At the r2SCAN+D3(BJ) level, W2MoS6 in Cm shows a minimum optical phonon frequency ω_min at the Γ point (imaginary modes negative) of 112.3 cm⁻¹. According to GGA-PBEsol, Ti2BN in Cmcm (+0.75% shear strain between [100] and [010]) has a minimum optical phonon frequency ω_min at the Γ point (imaginary modes negative) of 176.8 cm⁻¹. At the GGA-PBEsol level, CsKH2 in R3m shows a minimum optical phonon frequency ω_min at the Γ point (imaginary modes negative) of 56.90 cm⁻¹, a mean electronic dielectric constant ε∞ of 3.174, a directionally averaged long-wavelength refractive index of 1.782 and a birefringence n∥ − n⊥ relative to the optic axis of 0.033. At the HSE06 hybrid DFT level, CuMgNiZn in F4̄3m (at 10 gigapascals) shows a minimum optical phonon frequency ω_min at the Γ point (imaginary modes negative) of 159.7 cm⁻¹. At the GGA-PBEsol level, AsIn₄P₃ in Cm (with the lattice vectors of In₄SbP₃) shows a minimum optical phonon frequency ω_min at the Γ point (imaginary modes negative) of 49.36 cm⁻¹. According to HSE06 hybrid DFT, Pd₃Rh in Pm3̄m (with the lattice vectors of Pd₃Ag) has a minimum optical phonon frequency ω_min at the Γ point (imaginary modes negative) of 136.6 cm⁻¹. At the PET-OMAD-S+D3(BJ) (machine-learned potential) level, Au2HgCl2Br2 in C2 (on the lattice of Ag2HgCl2Br2) shows a minimum optical phonon frequency ω_min at the Γ point (imaginary modes negative) of -25.24 cm⁻¹. According to MACE-MPA-0 (machine-learned potential), CdIn₂O₆Zn₂ in R3m has a minimum optical phonon frequency ω_min at the Γ point (imaginary modes negative) of 44.65 cm⁻¹. According to r2SCAN meta-GGA, hcp nickel has a minimum optical phonon frequency ω_min at the Γ point (imaginary modes negative) of 110.8 cm⁻¹. According to HSE06 hybrid DFT, Ag₃Na₃Sb₂ in R3̄m (uniaxial [0001] strain of +1%) has a minimum optical phonon frequency ω_min at the Γ point (imaginary modes negative) of 40.25 cm⁻¹. At the DFT-LDA level, GaNiP in F4̄3m shows a minimum optical phonon frequency ω_min at the Γ point (imaginary modes negative) of 228.2 cm⁻¹. At the r2SCAN meta-GGA level, hexagonal close-packed titanium (biaxially strained by -2.4% in the (101̄0) plane) shows a minimum optical phonon frequency ω_min at the Γ point (imaginary modes negative) of 146.9 cm⁻¹. At the GGA-PBEsol level, CdTe₄Zn₃ in R3m shows a minimum optical phonon frequency ω_min at the Γ point (imaginary modes negative) of 27.84 cm⁻¹. At the SevenNet-l3i5 (machine-learned potential) level, CaFHO in R3m (biaxially strained by +1.6% in the (0001) plane) shows a minimum optical phonon frequency ω_min at the Γ point (imaginary modes negative) of 216.0 cm⁻¹. According to PET-MAD-S 1.6 (machine-learned potential), sodium hexafluorotantalate (NaTaF₆) in Fm3̄m has a minimum optical phonon frequency ω_min at the Γ point (imaginary modes negative) of 19.57 cm⁻¹. At the GGA-PBEsol level, LaGaSe2 in P21 (at 1 GPa) shows a minimum optical phonon frequency ω_min at the Γ point (imaginary modes negative) of 14.59 cm⁻¹.